GdTi6Sn4 (R-3m) by DFT-r2SCAN → density of states at the Fermi level 0.58 per eV per atom
Y2Au3Zn9 (Cmcm) by DFT-r2SCAN → density of states at the Fermi level 0.43 per eV per atom
V5Cr4Ni (P4/mmm) by DFT-r2SCAN → density of states at the Fermi level 0.82 per eV per atom
MgCuAuIn (F-43m) by DFT-r2SCAN → density of states at the Fermi level 0.23 per eV per atom
Sr3Pd2Sb4 (C2/m) by r2SCAN+rVV10 → density of states at the Fermi level 0.45 per eV per atom
HfNbMo6 (Amm2) by DFT-r2SCAN → density of states at the Fermi level 0.54 per eV per atom
CaPt6Ga4 (P-6m2) by DFT-r2SCAN → density of states at the Fermi level 0.32 per eV per atom
Ca4YIn5 (P4/mmm) by DFT-r2SCAN → density of states at the Fermi level 0.43 per eV per atom
LaZn3Ge2 (C2/m) by DFT-r2SCAN → density of states at the Fermi level 0.34 per eV per atom
Sc6NiPt5 (Cmmm) by DFT-r2SCAN → density of states at the Fermi level 0.56 per eV per atom
Sc4Ni2GaGe4 (C2/m) by DFT-r2SCAN → density of states at the Fermi level 0.35 per eV per atom
Sr2Mo3As3 (P-6m2) by DFT-r2SCAN → density of states at the Fermi level 0.12 per eV per atom
KV4O10 (Cmcm) by r2SCAN+U → density of states at the Fermi level 0.14 per eV per atom
NiPt2In4 (R-3m) by DFT-r2SCAN → density of states at the Fermi level 0.52 per eV per atom
NdCr2Si2 (I4/mmm) by DFT-r2SCAN → density of states at the Fermi level 0.42 per eV per atom
V2BC (Cmcm) by DFT-r2SCAN → density of states at the Fermi level 0.49 per eV per atom
LiCu2Ge (Fm-3m) by DFT-r2SCAN → density of states at the Fermi level 0.23 per eV per atom
Sc8CTe3S3 (R-3m) by DFT-r2SCAN → density of states at the Fermi level 0.47 per eV per atom
Y2Ga (Pmmn) by DFT-r2SCAN → density of states at the Fermi level 0.53 per eV per atom
Pd6Cu3Ag2 (R-3m) by DFT-r2SCAN → density of states at the Fermi level 0.56 per eV per atom
Pd2AgAu5 (Pbam) by DFT-r2SCAN → density of states at the Fermi level 0.30 per eV per atom
PtAgAu (C2/m) by DFT-r2SCAN → density of states at the Fermi level 0.37 per eV per atom
Fe3PtP4 (Pm) by DFT-r2SCAN → density of states at the Fermi level 0.16 per eV per atom
VCrB3 (Cmcm) by DFT-r2SCAN → density of states at the Fermi level 0.40 per eV per atom
ordered Ba0.5Ca0.5ZnSi (P-3m1) by DFT-r2SCAN → density of states at the Fermi level 0.19 per eV per atom
Sc3Ni8Ga (R3m) by DFT-r2SCAN → density of states at the Fermi level 0.84 per eV per atom
Mg7Ga (P-6m2) by DFT-r2SCAN → density of states at the Fermi level 0.35 per eV per atom
BaLa4In5 (P4/mmm) by DFT-r2SCAN → density of states at the Fermi level 0.55 per eV per atom
Mn2NiPtSb2 (R3m) by DFT-r2SCAN → density of states at the Fermi level 0.31 per eV per atom
Tb7RuI12 (R-3) by r2SCAN+rVV10 → density of states at the Fermi level 0.30 per eV per atom
Sc3Mg2Pd3 (P63/mcm) by DFT-r2SCAN → density of states at the Fermi level 0.84 per eV per atom
Sr4BiAsN (Cmcm) by r2SCAN+rVV10 → density of states at the Fermi level 0.53 per eV per atom